First-principles data

1. tetragonal praseodymium manganese germanide (PrMn<sub>2</sub>Ge<sub>2</sub>) in I4/mmm, No. 139: r²SCAN shear modulus of elasticity 55.8 GPa, Young modulus 136 GPa, Poisson ratio (ν) 0.22, ρ 6.83 g/cm^3, bulk modulus B 81.5 GPa, elastic anisotropy (universal index) 0.04
2. CsIn(HPO4)2 in P-1: r²SCAN m*<sub>DOS</sub> (electrons) 0.52 m_0, CB effective density of states at room temperature 9.3e+18 cm^-3, energy separation between the two lowest conduction bands 1.50 eV, hole effective mass m<sub>h</sub>* 18 m_0, hole density-of-states effective mass 13 m_0, 300 K effective density of valence-band states N<sub>V</sub> 1.2e+21 cm^-3
3. orthorhombic Ba-Pd-Ag compound Ba<sub>7</sub>Pd<sub>2</sub>Ag<sub>2</sub> in Imm2, No. 44: r²SCAN ρλ along the worst axis 47.7 ×10⁻¹⁶ Ω m², current spin polarization -14 %
4. TlCrPuO6 in P-31c: r2SCAN+U principal component of the electric field gradient at the oxygen site -6.26 ×10²¹ V/m², electric field gradient asymmetry η at the oxygen nucleus 0.53, O quadrupolar coupling constant C<sub>Q</sub> (absolute value) 3.88 MHz, frequency of the uppermost O NQR line 1.11 MHz
5. orthorhombic bismuth magnesium oxide (Bi<sub>2</sub>MgO<sub>5</sub>) in Pbca, No. 61, Va<sub>O</sub> center, site 8c at 0.03 0.68 0.69, in equilibrium with the phases into which the crystal would decompose: r2SCAN with HSE06 band edges (remark: further charges may be stable) E<sub>form</sub> (E<sub>F</sub> at midgap) 1.08 eV
6. trigonal gadolinium indium oxide (Gd<sub>3</sub>In<sub>5</sub>O<sub>12</sub>) in P-3m1, No. 164: HSE theoretical direct band gap 2.53 eV
7. monoclinic lanthanum dioxycarbonate in C2/c, No. 15, electrons as charge carriers: r2SCAN with spin–orbit coupling Seebeck coefficient S at room temperature and doping concentration 1e+18 cm⁻³ -605 μV/K, Seebeck coefficient S at room temperature and doping concentration 1e+19 cm⁻³ -407 μV/K, Seebeck coefficient S at room temperature and doping concentration 1e+20 cm⁻³ -218 μV/K, Seebeck coefficient S at room temperature and doping concentration 1e+21 cm⁻³ -68 μV/K
8. cubic V-W-Mo-Ru compound VWMoRu in F-43m, No. 216: r²SCAN B<sub>0</sub> 282 GPa
9. monoclinic HoSeO<sub>3</sub>F in P2<sub>1</sub>/c, No. 14: r²SCAN specific heat at constant volume at 298 K 0.378 kJ/(kg K)
10. B<sub>0.5</sub>Si<sub>0.29</sub>Zn<sub>0.14</sub>P<sub>0.07</sub>O<sub>x</sub> glass: r2SCAN+rVV10 (remark: a learned potential made the glass) harmonic phonon specific heat at 100 K 0.292 kJ/(kg K), harmonic phonon specific heat at 150 K 0.427 kJ/(kg K), harmonic phonon specific heat at 200 K 0.544 kJ/(kg K), harmonic phonon specific heat at 250 K 0.645 kJ/(kg K), harmonic phonon specific heat at room temperature 0.732 kJ/(kg K), harmonic phonon specific heat at 400 K 0.871 kJ/(kg K)
11. hexagonal magnesium rhodium tin germanide (Mg<sub>4</sub>Rh<sub>2</sub>SnGe) in P-6m2, No. 187: r²SCAN DOS at E<sub>F</sub> with SOC 0.29 per eV per atom
12. cubic Mg-Pd-Bi compound MgPdBi in F-43m, No. 216: r2SCAN+rVV10 magnetization M 0.00 μ_B/atom